compound & symmetry & functional & remark & result \\
\hline
CaF2-type PtAl$_{2}$ & - & vdW-DF-cx & - & unit-cell volume 206.5 Å³; number of formula units Z 4 \\
Ag$_{2}$AuCu$_{5}$ & Amm2, #38 & DFT (PBEsol) & - & unit-cell volume (Z = 2) 215.2 Å³ \\
Li$_{6}$NBr$_{3}$ & Fm$\bar{3}$m, #225 & PET-OMat-S (machine-learned potential) & - & unit-cell volume 729.4 Å³; number of atoms in the cell 40 \\
PtZn$_{3}$ & P4/mmm, #123 & PET-OMAD-S (machine-learned potential) & doubtful: it relaxed to a cell whose proportions differ from the given one's by over 8% & unit-cell volume 56.44 Å³; number of formula units Z 1 \\
Ba$_{4}$InGa$_{3}$ & Pmm2, #25 & DFT (r2SCAN) & - & unit-cell volume 295.7 Å³; number of formula units Z 1 \\
Rb$_{2}$Ce$_{2}$S$_{5}$ & Cmce, #64 & r2SCAN+rVV10 & - & unit-cell volume (36 atoms) 946.4 Å³ \\
Ba$_{3}$RhAu & P2$_{1}$/m, #11 & DFT (r2SCAN) & - & unit-cell volume 384.4 Å³; number of formula units Z 2 \\
α-RbN$_{3}$ & - & DFT (r2SCAN) & - & unit-cell volume 297.2 Å³; number of formula units Z 4 \\
Si4C4F & P-3m1 & r2SCAN+rVV10 & - & unit-cell volume (Z = 2) 191.7 Å³ \\
In$_{3}$TaO$_{7}$ & P$\bar{1}$, #2 & HSEsol & - & unit-cell volume (Z = 2) 262.9 Å³; volume per atom 11.95 Å³ \\
Na$_{6}$CTe & Pmmm, #47 & DFT (PBEsol) & - & unit-cell volume (Z = 1) 251.6 Å³ \\
RbK3Zn2Se4 & Cm & DFT (r2SCAN) & - & unit-cell volume 603.9 Å³; number of atoms in the cell 20 \\
AgSbS$_{3}$ & R$\bar{3}$, #148 & r2SCAN+rVV10 & - & unit-cell volume (hexagonal axes, 30 atoms) 655.8 Å³ \\
LaVF$_{7}$ & P$\bar{1}$, #2 & r2SCAN+U+rVV10 & - & unit-cell volume 237.2 Å³; number of formula units Z 2; volume per atom 13.18 Å³ \\
Ag4Sn2Se3STe2 & P1 & r2SCANh & - & unit-cell volume (12 atoms) 348.6 Å³ \\
Pd$_{3}$Au$_{5}$ & Cmmm, #65 & DFT (r2SCAN) & - & unit-cell volume (16 atoms) 263.8 Å³ \\